DFT results

[BEEF-vdW] AlI3 [P2_1/c, #14]: unit cell volume = 798.2 Å³, number of atoms in the cell = 16
[r2SCAN+SOC] ordered HgSi0.25Ge0.75 [R3m, #160]: unit cell volume (hexagonal axes) = 625.3 Å³, number of atoms in the cell = 24, volume per atom = 26.05 Å³
[PET-OMAD-S (machine-learned potential)] CdGeAs2 [Cm, #8]: unit cell volume (Z = 2) = 205.9 Å³
[r2SCAN] La3B2C2O2 [C2/m, #12]: unit cell volume = 267.3 Å³, number of atoms in the cell = 18, volume per atom = 14.85 Å³
[SCAN] TiMo [Pm-3m, #221]: unit cell volume (2 atoms) = 31.24 Å³, volume per atom = 15.62 Å³
[PET-OMat-S (machine-learned potential)] Y3Hg4Al2 [C2/m]: unit cell volume = 420.2 Å³, number of atoms in the cell = 18
[r2SCAN] YIn2ScN4 [P3m1, #156]: unit cell volume (Z = 1) = 126.6 Å³, volume per atom = 15.83 Å³
[PBE] TiZrN2 [P-6m2]: unit cell volume (4 atoms) = 43.50 Å³
[SevenNet-l3i5 (machine-learned potential)] La4InSnGe4 [P4/m]: unit cell volume = 266.1 Å³, number of formula units Z = 1
[LDA] V4MoHf [F-43m, #216]: unit cell volume (Z = 4) = 344.1 Å³
[PET-MAD-S 1.6 (machine-learned potential)] AgY5SeS3 [Cm, #8]: unit cell volume (20 atoms) = 455.5 Å³
[SevenNet-0 (machine-learned potential)] Fe4TiSc [F-43m, #216]: unit cell volume = 323.5 Å³, number of formula units Z = 4
[MACE-MPA-0 (machine-learned potential)] BaPt4Si4 [I4/m]: unit cell volume (Z = 2) = 340.9 Å³, volume per atom = 18.94 Å³
[r2SCANh] Ti3KCl6 [P-31m, #162]: unit cell volume (Z = 1) = 258.2 Å³, volume per atom = 25.82 Å³
[GFN1-xTB (tight binding)] CdPb3Se2Te2 [R3m, #160]: unit cell volume (hexagonal axes, 24 atoms) = 663.4 Å³
[r2SCAN] Ag5Au2 [C2/c]: unit cell volume = 486.6 Å³, number of atoms in the cell = 28, volume per atom = 17.38 Å³
[r2SCAN] Y3SbS6 [Cmc2_1, #36]: unit cell volume = 961.6 Å³, number of formula units Z = 4, volume per atom = 24.04 Å³
[r2SCAN] L12 ScIr3 [Pm-3m]: unit cell volume = 60.16 Å³, number of formula units Z = 1
[MACE-MPA-0 (machine-learned potential)] Pd9Al2Mn [P-3m1, #164]: unit cell volume = 181.5 Å³, number of atoms in the cell = 12
[rVV10] W3Cu2 [I4/mmm]: unit cell volume = 148.9 Å³, number of formula units Z = 2
[PET-MAD-S 1.6 (machine-learned potential)] ordered Sc0.75In0.25N [R-3m, #166]: unit cell volume (hexagonal axes) = 277.9 Å³, number of atoms in the cell = 24
[MACE-MPA-0 (machine-learned potential)] Pb2BiKO6 [I-42m, #121]: unit cell volume (20 atoms) = 305.9 Å³
[PET-OMat-S (machine-learned potential)] MnHfSr2O6 [P4/mmm, #123] (remark: not the ground state): unit cell volume (10 atoms) = 130.6 Å³
[HSE12s] Ga3Al3As2Sb4 [C222, #21]: unit cell volume (Z = 2) = 518.2 Å³, volume per atom = 21.59 Å³
[r2SCAN] MnYbSb2 [P4/nmm, #129]: unit cell volume = 198.2 Å³, number of formula units Z = 2, volume per atom = 24.77 Å³
[PBEsol] MgCdZnHgTe4 [Pmm2]: unit cell volume = 260.1 Å³, number of formula units Z = 1
[CAM-B3LYP] ZnPdF4 [I-4, #82] (remark: doubtful: it relaxed to a cell whose proportions differ from the given one's by over 8%): unit cell volume (12 atoms) = 186.8 Å³
[r2SCAN+rVV10] ThP2Se6 [P4_2/m, #84]: unit cell volume = 522.0 Å³, number of atoms in the cell = 18
[r2SCAN+rVV10] AgAsS2 [Cmc2_1, #36]: unit cell volume = 345.8 Å³, number of formula units Z = 4, volume per atom = 21.61 Å³
[r2SCAN] Hf9W4Fe [P63/mmc]: unit cell volume (28 atoms) = 550.8 Å³, volume per atom = 19.67 Å³
[PBEsol] Zr8Si7Ge [C2/m]: unit cell volume = 570.7 Å³, number of formula units Z = 2, volume per atom = 17.83 Å³
[revPBE] wurtzite CuH: unit cell volume (4 atoms) = 33.24 Å³